Computed values

r2SCAN meta-GGA predicts that intermetallic SrMgPd [P-62m] has a heat of formation of -0.52 eV per atom. r2SCAN with HSE06 band edges predicts that P_Si in K-phase YSiO2N [C2/c] (frac. coords [0.08, 0.17, 0.63], Wyckoff symbol 8f) (remark: further charges may be stable; By its imaginary polar vibration the perfect crystal would distort at 0 K, and these numbers are for the undistorted form) has a transition level ε(+/-) measured from the VBM of 4.40 eV and a transition level ε(+/-) measured down from the CBM of 1.37 eV. r2SCAN with HSE06 band edges gives Zn2WO4 (zinc tungsten oxide) [C2/c] an n-type Fermi-level limit below the conduction band edge of 0.41 eV. r2SCAN meta-GGA predicts that Cu2FeSn3S8 [R-3m] (at 600 K) has a heat-carrier mean free path (median) of 28 nm, a thermal-conductivity-weighted median phonon group velocity of 2.6 km/s and a median heat-carrier lifetime of 9.5 ps. PET-OMat-S (machine-learned potential) gives an intermetallic PdNi7(11-20) slab [R-3m] (film 6.3 angstroms in thickness) a surface formation energy of 2.11 J/m2. r2SCAN+rVV10 with HSE06 band edges predicts that H_i in LaPS4 [I41/acd] (remark: further charges may be stable) has a transition level ε(+/-) measured from the VBM of 2.40 eV and a transition level ε(+/-) measured down from the CBM of 1.14 eV. r2SCAN+rVV10 predicts that Tl2PaSb2S6 [C2/m] has a hull distance of 77 meV atom⁻¹, a cohesive energy of 4.00 eV per atom, a ρ of 5.77 g/cm3 and a formation energy with SOC of -0.731 eV per atom. r2SCAN meta-GGA predicts that CaLaGa3OS6 [P21] has a Fröhlich α (electrons) of 1.64, an electron polaron binding energy of 63 meV, a polaronic electron mass of 0.87 mₑ and a mean energy of the longitudinal polar phonons of 38 meV. r2SCAN meta-GGA predicts that La2GaAl2Ge (lanthanum gallium aluminum germanide) [P-6m2] has a volume per atom of 24.1 Å^3/atom. r2SCAN+rVV10 predicts that CH6BeCl3P [Pc] has an average Bader volume per Be atom of 1.8 Å^3, an average Bader volume per C atom of 13.1 Å^3, an average Bader volume per P atom of 7.5 Å^3, an average Bader volume per H atom of 7.5 Å^3 and an average Bader volume per Cl atom of 32.2 Å^3. HSE06 hybrid DFT predicts that Sn_Ga–S_O in β-gallium oxide (remark: S_O–Sn_Ga(+5) may not be converged) has a net magnetic moment of the defect with charge +5 of 0 Bohr magnetons. r2SCAN+rVV10 gives TlGeICl2 [Cm] a c-axis electron effective mass of 0.055 mₑ, an electron effective mass perpendicular to the bc plane of 1.6 mₑ and a me*[010] of 1.7 mₑ. r2SCAN meta-GGA predicts that Rh3Ir2Cu [P4/mmm] has a heat of formation of 0.01 eV per atom. r2SCAN meta-GGA predicts that V_Yb[0] in YbOs2Si2 (ytterbium osmium silicide) [I4/mmm] (Yb-rich conditions) has a formation energy E_f of 4.37 eV. HSE06 hybrid DFT predicts that intermetallic Ir3Mg [Cmmm] has a polycrystalline transverse sound velocity of 2.924 km/s and a Debye temperature (elastic) of 399.9 K. r2SCAN+U shifted to the HSE06 gap predicts that CrP4O12 [P21] has a long-wavelength index of refraction of 1.86, a high-frequency dielectric constant ε∞ of 3.47, a long-wavelength birefringence of 0.477, an optical anisotropy Δn (589 nm) of 1.226 and an optical absorption edge at 1 μm⁻¹ (direct transitions only) of 1.72 eV. r2SCAN meta-GGA gives LaZnAl2Si (lanthanum zinc aluminum silicide) [I4mm] a ρ (I ∥ a) at 300 K of 28 micro-ohm cm and a c-axis resistivity at 300 K of 20 micro-ohm cm. r2SCAN+U gives Sr2CoNbO6 (strontium cobalt niobium oxide) [Fm-3m] (T/K = 300) a heat-carrier mean free path (median) of 7.9 nm, a thermal-conductivity-weighted median phonon group velocity of 3.8 km/s and a median heat-carrier lifetime of 2.3 ps. r2SCAN meta-GGA predicts that intermetallic La2Pd5Zn2 [P4/mmm] has a DOS at the Fermi level of 0.44 per eV per atom. r2SCAN shifted to the HSE06 gap gives La6Ti3S14 (lanthanum titanium sulfide) [P3] a theoretical offset of the absorption onset above the band gap of 0.00 eV, an optical absorption edge at 10 μm⁻¹ (direct transitions only) of 1.16 eV, an α_direct at λ = 589 nm of 3.0 per μm and an ideal solar cell efficiency η (thickness L = 0.5 μm, direct absorption) of 30.2 %. r2SCAN meta-GGA gives a Pb3La gate electrode on amorphous Al2O3 (remark: a learned potential made the glass; this method failed a lab check: effective work function on HfO₂) an effective work function (EWF) of 3.720 eV. r2SCAN with HSE06 band edges gives a ReO3/InP (001) stack (remark: this method failed its lab check) an n-SBH of 0.64 eV and a p-SBH of 0.69 eV. r2SCAN+rVV10 shifted to the HSE06 gap predicts that Rb2TlGe2Cl7 [C2/m] has a refractive index n for 589 nm light polarised normal to (001) of 2.13, a refractive index na at 589 nm of 2.37 and a refractive index nb at 589 nm of 2.42. r2SCAN+rVV10 with HSE06 band edges predicts that the Bi2Te2S (0001) (R-3m)/Al4C3 (0001) (R-3m) interface has a VBM of the film relative to the substrate of -0.134 eV and a CBM of the film relative to the substrate of -2.04 eV.